{"compound": "NdCu9Sn4", "space_group": "I4/mcm", "method": "r2SCAN", "resistivity times mean free path along worst axis [×10⁻¹⁶ Ω m²]": 38.2}
{"compound": "film of monoclinic PbTi3O7(100) on cubic SrTiO3(110)", "method": "r²SCAN+rVV10", "work of separation [J/m²]": 1.34, "shortest distance across [Å]": 1.86, "interface dipole [eV]": -0.453}
{"compound": "Cr2GaC", "space_group": "P63/mmc", "method": "r2SCAN", "isotropic shear modulus [GPa]": 94.5, "isotropic Young's modulus [GPa]": 232, "isotropic Poisson's ratio": 0.229, "elastic constant C11 [GPa]": 262, "elastic constant C12 [GPa]": 92.0, "elastic constant C13 [GPa]": 73.6}
{"compound": "CoPt6Sn", "space_group": "P4/mmm", "system": "(001) biaxial strain, ε = +1%", "method": "r2SCAN", "volume [Å³/atom]": 15.6}